Calculated properties

PBEsol, quasi-harmonic to first order, at constant pressure, with the electrons' part, if any run on ScGa (Cmcm) finished: isobaric heat capacity Cp at 300 K (PBEsol) = 49.0 J/(mol K)
r2SCAN run on MnNbHf₂ (P4/mmm) finished: energy above the convex hull = 108 meV/atom, cohesive energy = 5.56 eV per atom, density of states at the Fermi level = 1.12 per eV per atom, unrenormalised electronic heat capacity coefficient = 10.56 mJ/(mol K²), crystal density = 10.96 g/cm3, ΔEf with SOC = 0.030 eV per atom
r2SCAN run on WTi (Amm2) finished: energy above the convex hull = 45 meV/atom, cohesive energy = 6.33 eV per atom, density of states at the Fermi level = 0.96 per eV per atom, unrenormalised electronic heat capacity coefficient = 4.52 mJ/(mol K²), crystal density = 11.97 g/cm3, ΔEf with SOC = 0.001 eV per atom
r2SCAN run on Sr2NiPt4Ge3 (P-4m2) finished: energy above the convex hull = 48 meV/atom, cohesive energy = 5.01 eV per atom, density of states at the Fermi level = 0.52 per eV per atom, unrenormalised electronic heat capacity coefficient = 12.3 mJ/(mol K²), crystal density = 10.67 g/cm3, ΔEf with SOC = -0.724 eV per atom
r2SCAN run on CaTe₃O₈ (C2/c) finished: Cv (T = 50 K) = 35 J/(mol K), Cv (T = 100 K) = 94 J/(mol K), Cv (T = 200 K) = 180 J/(mol K), Cv (T = 298 K) = 228 J/(mol K), Cv (T = 600 K) = 277 J/(mol K), Cv (T = 1000 K) = 290 J/(mol K)
r2SCAN run on MgCuGa (Imma) finished: energy above the convex hull = 19 meV/atom, cohesive energy = 3.02 eV per atom, density of states at the Fermi level = 0.25 per eV per atom, unrenormalised electronic heat capacity coefficient = 1.80 mJ/(mol K²), crystal density = 5.68 g/cm3
PBEsol+DMFT run on NbBa₂O₄ (I4/mmm) finished: electronic heat capacity coefficient = 11.872 mJ/(mol K²)
PBEsol+DMFT run on 1T-niobium disulfide (NbS2) (P3̄m1) finished: electronic heat capacity coefficient = 5.253 mJ/(mol K²) [measured: NbS2 (2H, P63/mmc): Sommerfeld coefficient = 18 mJ/(mol K²) (approximate value)]
r2SCAN run on In₃Ag₉Sr₂ (Cmcm) finished: energy above the convex hull = 16 meV/atom, cohesive energy = 2.84 eV per atom, density of states at the Fermi level = 0.32 per eV per atom, unrenormalised electronic heat capacity coefficient = 10.6 mJ/(mol K²), crystal density = 8.14 g/cm3
PBEsol+DMFT run on Cr7Ga3 (C2/m), +3% uniaxial strain along [010] finished: electronic heat capacity coefficient = 51.46 mJ/(mol K²)
r2SCAN run on Fe₃Hf₅ (P4/mmm) finished: energy above the convex hull = 93 meV/atom, cohesive energy = 5.78 eV per atom, density of states at the Fermi level = 0.64 per eV per atom, unrenormalised electronic heat capacity coefficient = 12.08 mJ/(mol K²), crystal density = 12.61 g/cm3, ΔEf with SOC = -0.062 eV per atom
r2SCAN run on CaPdGa (Pbcm) finished: energy above the convex hull = 27 meV/atom, cohesive energy = 3.75 eV per atom, density of states at the Fermi level = 0.35 per eV per atom, unrenormalised electronic heat capacity coefficient = 2.46 mJ/(mol K²), crystal density = 5.85 g/cm3